Computed values

- GdZn12 in #139: DFT (r2SCAN) E_above_hull 6 meV atom⁻¹, cohesive energy E_c 1.88 eV per atom, total DOS at the Fermi energy 0.18 per eV per atom, bare Sommerfeld coefficient 5.5 mJ/(mol K²), D_calc 7.93 g/cm^3
- FeSi2Y in #12: PBEsol+DMFT Sommerfeld coefficient γ 10.600 mJ/(mol K²)